Computed values

r²SCAN run on TaV3C (Pnma, #62), interstitial Cl (remark: with one C atom pushed out of its site) finished: volume that one added Cl atom takes up = 14.4 Å³